{"compound": "Ag2HgSnS4", "space_group": "I-42m", "measured": "Ag2HgSnS4 (wurtzite-stannite, Pmn21): band gap = 1.32 eV", "method": "r2SCAN+rVV10", "calculated smallest direct gap including spin–orbit coupling (SOC) [eV]": 0.24}
{"compound": "trigonal BaO6PbTe", "space_group": "P312", "method": "r2SCAN", "calculated smallest direct gap including spin–orbit coupling (SOC) [eV]": 2.44}
{"compound": "rhombohedral Mg2NaNpO6", "space_group": "R3", "method": "r2SCAN", "calculated smallest direct gap including spin–orbit coupling (SOC) [eV]": 1.15}
{"compound": "Cs2CaMgSb2", "space_group": "P-4m2", "method": "r2SCAN+rVV10", "calculated smallest direct gap including spin–orbit coupling (SOC) [eV]": 1.51}
{"compound": "orthorhombic CsI3LiRb", "space_group": "Cmcm", "method": "r2SCAN+rVV10", "calculated smallest direct gap including spin–orbit coupling (SOC) [eV]": 4.16}
{"compound": "monoclinic I6Li3Lu", "space_group": "C2", "method": "r2SCAN+rVV10", "calculated smallest direct gap including spin–orbit coupling (SOC) [eV]": 3.64}
{"compound": "Ag2MgSnSe4", "space_group": "I-4", "method": "r2SCAN+rVV10", "calculated smallest direct gap including spin–orbit coupling (SOC) [eV]": 0.70}
{"compound": "orthorhombic BiInS5Sr2", "space_group": "Cmc2_1", "method": "r2SCAN+rVV10", "calculated smallest direct gap including spin–orbit coupling (SOC) [eV]": 2.04}
{"compound": "monoclinic NbO20Ta3V4", "space_group": "Pm", "method": "r2SCAN", "calculated smallest direct gap including spin–orbit coupling (SOC) [eV]": 2.51}
{"compound": "NaTlBaO3", "space_group": "C2/c", "method": "r2SCAN", "calculated smallest direct gap including spin–orbit coupling (SOC) [eV]": 1.57}
{"compound": "triclinic AgLaO8W2", "space_group": "P-1", "method": "r2SCAN", "calculated smallest direct gap including spin–orbit coupling (SOC) [eV]": 2.35}
{"compound": "monoclinic Bi3Co3MgNb2", "space_group": "Cc", "method": "r2SCAN", "calculated smallest direct gap including spin–orbit coupling (SOC) [eV]": 1.04}
{"compound": "tetragonal AcHLiN", "space_group": "P4/nmm", "method": "r2SCAN", "calculated smallest direct gap including spin–orbit coupling (SOC) [eV]": 1.12}
{"compound": "tetragonal MgRb2S4Sn", "space_group": "I-4", "method": "r2SCAN+rVV10", "calculated smallest direct gap including spin–orbit coupling (SOC) [eV]": 3.00}
{"compound": "tetragonal Na4O5U", "space_group": "I4/m", "method": "r2SCAN", "calculated smallest direct gap including spin–orbit coupling (SOC) [eV]": 2.15}
{"compound": "tetragonal Cu2O2Ra", "space_group": "I4_1/amd", "method": "r2SCAN", "calculated smallest direct gap including spin–orbit coupling (SOC) [eV]": 1.61}